Calculated properties

r2SCAN with HSE06 band edges gives a crystalline Pd3Mo gate on a-HfO2 (remark: a learned potential made the glass; doubtful) a hole barrier height of 3.393 eV.
r²SCAN gives SnCd2S2Se (I4mm) (+0.75% biaxial strain in the (110) plane) a strain perpendicular to the (110) plane of -0.447 %.
r2SCAN+rVV10 gives KLaMnTe3 (Cmcm, #63) a m*h,b of 1.1 m0, a hole effective mass along the c axis of 2.8 m0 and an a-axis hole effective mass of 2.8 m0.
r²SCAN gives PdPt4Au2 (Cmmm, #65) an unscreened plasma energy of the conduction electrons of 5.69 eV, a minimum unscreened ħω_p over polarizations of 4.37 eV, a plasmonic FOM (−Re ε/Im ε) at 633 nm of 0.85, an absorptance averaged over the solar spectrum in the opaque limit of 25 %, a luminous transmittance of a 10 nm thick film of 21 % and a hyperbolic window width of 0.00 eV.